DFT results

| Formula | Space group | Case | Functional | Remark | Result | experiment |
|---|---|---|---|---|---|---|
| lead titanium oxide (PbTi4O9) | C2, #5 | - | r2SCAN | - | hole mass (harmonic mean over directions) 2.857 m_e | - |
| zinc vanadium oxide (ZnV3O8) | Ima2, #46 | - | r2SCAN+U | - | density 3.88 g/cm³; energy above competing phases 9 meV/atom | - |
| potassium manganese chloride (K2MnCl6) | Fm-3m, #225 | - | r2SCAN+U | - | mean on site force constant (K) 15 N/m; mean on site force constant (Mn) 261 N/m; mean on site force constant (Cl) 71 N/m | - |
| potassium copper carbide (KCuC2) | P4/mmm, #123 | - | HSE06 | - | formation energy 0.23 eV per atom | - |
| α-ZnP2O6 | C2/c | holes | HSE06 + spin-orbit coupling | - | highest power factor over relaxation time (300 K) 18 ×10¹⁰ W/(m K² s); highest power factor over relaxation time (600 K) 25 ×10¹⁰ W/(m K² s); highest power factor over relaxation time (900 K) 27 ×10¹⁰ W/(m K² s) | - |
| Na2CeNpCl8 | P-1 | - | r2SCAN+U | - | electrons per atom (filled shells, Ce 5d) 1.5; electrons per atom (filled shells, Ce 4f) 1.2; band centre from the valence band top (filled shells, Ce 4f) -0.33 eV; electrons per atom (filled shells, Np 6d) 1.6; electrons per atom (filled shells, Np 5f) 4.2; band centre from the valence band top (filled shells, Np 5f) -0.32 eV | - |
| intermetallic Mg8NiRh2 | C2/m, #12 | - | r2SCAN | - | absorption of a small sphere in water (400 to 700 nm) 18 μm²/μm³; absorption of a small sphere in water (700 to 1350 nm) 5.7 μm²/μm³ | - |
| orthorhombic RuB2 | - | +1% (100) biaxial strain, out-of-plane dimension fixed | MACE-MPA-0 (machine-learned potential) | without LO-TO splitting | highest zone-center phonon 657 cm⁻¹ | - |
| CuPN2 | I-42d | at 600 K | r2SCAN | - | frequency below which heat is carried (50%) 52 cm-1; frequency below which heat is carried (90%) 398 cm-1 | - |
| mercury titanium selenide (HgTi2Se4) | C2/m, #12 | - | r2SCAN+rVV10 | - | formation energy -1.04 eV per atom | - |
| Zr2HfTiSi4 | P21 | 2 + 2 superlattice | rev-vdW-DF2 | doubtful: it includes the strain energy of another functional's geometry | formation energy -0.85 eV per atom | - |
| FeAuBr3Cl | P1, #1 | - | HSE06 | - | computed band gap 2.02 eV | - |
| scandium telluride (Sc8Te) | P-62m, #189 | - | r2SCAN | - | field gradient Vzz (Te) -17.2 ×10²¹ V/m²; field gradient's asymmetry (Te) 0.00 | - |
| Bi2GeO5 | Cmc21, #36 | neutral V(O), 8b site (0.1, 0.17, 0.41), under O-rich conditions | r2SCAN | - | unrelaxed formation energy 3.81 eV; change of net moment 0.0 μB | - |
| RbCdGeAs2 | P-1 | - | r2SCAN | - | computed least direct gap 1.14 eV | - |
| zirconium sulfide (ZrS2) | Fm-3m, #225 | - | r2SCAN | - | onset of strong absorption (10 per μm) 1.431 eV; reflectance at 589 nm 35.70 %; refractive index at 589 nm 3.728; extinction coefficient at 589 nm 0.916; refractive index at 193 nm 1.097; extinction coefficient at 193 nm 2.333 | ZrS2 (P-3m1): refractive index = 1.74 (at 589 nm, least principal value) |
| β-MnB4O7 | - | - | r2SCAN+U | - | mean phonon frequency (Mn) 205 cm-1; mean phonon frequency (B) 835 cm-1; mean phonon frequency (O) 607 cm-1 | - |
| (001)-oriented Cs4MnAs2S8 surface | P-1, #2 | Cs-terminated, with 2 S beneath | r2SCAN+rVV10 | - | tensile surface stress averaged over directions 0.2 N/m | - |
| sodium mercury arsenide (NaHgAs) | Fddd, #70 | - | r2SCAN+rVV10 | - | electron effective mass 0.37 electron masses | - |
| Fe6CoNi5 | P2/m | at 9 GPa | PBEsol | - | lattice constant a 5.988 Å; lattice constant b 2.434 Å; lattice constant c 8.507 Å; density 9.208 g/cm³; mean distance to the nearest neighbour 2.428 Å; shortest distance from Fe to its first shell of neighbours 2.422 Å | - |
| silver gallium aluminum selenide (Ag3Ga2AlSe6) | I-4, #82 | - | r2SCAN | - | electronic permittivity 7.13; ionic permittivity 2.68; refractive index 2.67; birefringence 0.044; reflectance below the gap 0.207; electronic polarisability 47.7 Å³ per formula unit | - |
| Na4MgTeO6 | C2, #5 | V(O), 4c (0.23, 0.48, 0.3) | r2SCAN with HSE06 band edges | further charges may be stable | unpaired electrons (charge +2) 0.00; unpaired electrons (charge +1) 1; unpaired electrons (charge 0) 0.00 | - |
| yttrium plutonium sulfide (Y5PuS6) | C2/m, #12 | - | r2SCAN | - | magnetic moment 0.00 μB per atom | - |
| CsBaAu3H6 | R3 | - | r2SCAN | - | hole mass (in the ab plane) 6.0 m_e; hole mass (along c) 3.8 m_e | - |